[r2SCAN+rVV10] Tl6SeI2Br2 [C2/m]: average volume per atom = 35.2 Å3/atom
[HSE06 hybrid DFT] SnBi12O20 [I23]: average volume per atom = 16.5 Å3/atom
[r2SCAN meta-GGA] ordered HgS0.5Se0.25Te0.25 [I-42m]: average volume per atom = 29.2 Å3/atom
[r2SCAN+U] Rb5Np2Cl12 [P-1]: average volume per atom = 32.8 Å3/atom